Crystal & Space group & Theory & Result \\
\hline
Mg3NiSb & P4/nmm & r2SCAN+rVV10 & unit cell volume (10 atoms) 210.7 Å³ \\
Fe5B2Si & I4/mcm & DFT-PBE & unit cell volume (Z = 4) 312.4 Å³ \\
Mg3Cd2Te5 & R3m & r2SCAN+rVV10 & unit cell volume (hexagonal axes) 1017 Å³; number of formula units Z 3 \\
BiSI & C2/m & HSE06+D3(BJ) & unit cell volume (12 atoms) 348.5 Å³ \\